Calculated properties

LuNiC2 (Amm2) | B3LYP | unit cell volume (8 atoms): 95.04 Å³
Bi$_{2}$PdRh (P-3m1) | r2SCAN meta-GGA | cell volume (Z = 1): 87.40 Å³
AlLa$_{3}$O$_{6}$ (Pnma) | HSE06 hybrid DFT | volume of the unit cell: 677.6 Å³ | number of formula units Z: 4 | volume per atom: 16.94 Å³
PdNiSi$_{2}$ (Pmc2$_{1}$) | DFT-LDA | unit-cell volume: 103.6 Å³ | number of atoms in the cell: 8 | volume per atom: 12.95 Å³
MnFeAlAs (P21) | PET-OMat-S (machine-learned potential) | cell volume: 104.5 Å³ | number of atoms in the cell: 8
Cd$_{4}$STe$_{3}$ (P-43m) | PET-OMat-S (machine-learned potential) | unit cell volume: 268.8 Å³ | number of formula units Z: 1 | volume per atom: 33.60 Å³
Cd$_{2}$Li$_{5}$O$_{4}$ (P2/c) | HSE06 hybrid DFT | unit-cell volume (Z = 4): 491.9 Å³
boron nitride (Fmm2) | optB88-vdW | unit cell volume (Z = 4): 71.12 Å³
NbAg2 (P6/mmm) | MACE-MPA-0 (machine-learned potential) | unit-cell volume (Z = 1): 53.12 Å³
AgPd$_{2}$Cd (Fm-3m) | rSCAN | unit-cell volume: 263.7 Å³ | number of atoms in the cell: 16
LaCaTeSe (R3m) | r2SCAN+rVV10 | cell volume V (hexagonal axes, Z = 3): 356.2 Å³ | volume per atom: 29.68 Å³
Ba2NiWO6 (Fm-3m) | r2SCANh | unit cell volume: 523.2 Å³ | number of formula units Z: 4
Sc2CdSi2 (P4/mbm) | PET-OMAD-S (machine-learned potential) | conventional cell volume (10 atoms): 179.6 Å³
InKTe$_{2}$ (I-42d) | HSE06 hybrid DFT | unit cell volume (16 atoms): 666.4 Å³
SnGe$_{3}$O$_{8}$ (Immm) | MACE-MPA-0 (machine-learned potential) | unit cell volume: 250.8 Å³ | number of formula units Z: 2
Ti3CoNi2Ga3 (P-62c) | r2SCAN meta-GGA | unit cell volume: 244.1 Å³ | number of formula units Z: 2 | volume per atom: 13.56 Å³
Nb5VCoAg (Pmm2) | PET-OMat-S (machine-learned potential) | unit cell volume (8 atoms): 133.7 Å³
C$_{4}$H$_{4}$N$_{6}$O$_{5}$ (P2$_{1}$/c) | r2SCAN+D3(BJ) | unit cell volume: 721.0 Å³ | number of atoms in the cell: 76
K$_{3}$HS (P2$_{1}$/m) | r2SCAN+rVV10 | volume of the unit cell: 290.3 Å³ | number of atoms in the cell: 10
ZnCd$_{3}$Te$_{4}$ (I-42m) | DFT (PBEsol) | unit-cell volume: 519.5 Å³ | number of formula units Z: 2 | volume per atom: 32.47 Å³
NiCaGe$_{2}$ (Cmcm) | DFT (PBEsol) | cell volume V: 286.4 Å³ | number of atoms in the cell: 16
CoTa$_{4}$P (I422) | r2SCAN+SOC | unit cell volume: 184.0 Å³ | number of formula units Z: 2
VCsN$_{2}$ (Fd-3m) | SG4 | unit cell volume (32 atoms): 568.6 Å³
Cd$_{4}$S$_{3}$Te (Cm) | r2SCAN+rVV10 | unit cell volume: 435.3 Å³ | number of formula units Z: 2 | volume per atom: 27.20 Å³
Zr5NiSb3 (P63/mcm) | DFT (PBEsol) | volume of the conventional unit cell: 360.5 Å³ | number of formula units Z: 2
MoReS$_{2}$Se$_{2}$ (Pm) | PBE+D3(BJ) | conventional cell volume (Z = 2): 218.4 Å³
RhMgCa$_{3}$ (C2/m) | r2SCAN meta-GGA | conventional cell volume: 577.6 Å³ | number of formula units Z: 4
rock-salt InAs (Fm-3m) | rev-vdW-DF2 | unit-cell volume (8 atoms): 187.4 Å³
Y2O2S (C2/c) | SevenNet-l3i5 (machine-learned potential) | cell volume V (Z = 4): 346.0 Å³
ordered In$_{1.5}$Al$_{0.5}$O$_{3}$ (R-3) | HSE06 hybrid DFT | unit-cell volume (hexagonal axes): 706.2 Å³ | number of atoms in the cell: 60 | volume per atom: 11.77 Å³
ZnMoN2 (P63/mmc) | DFT (PBEsol) | cell volume: 77.11 Å³ | number of formula units Z: 2
NiPt$_{4}$ (C2/m) | EAM (force field) | unit cell volume: 141.8 Å³ | number of atoms in the cell: 10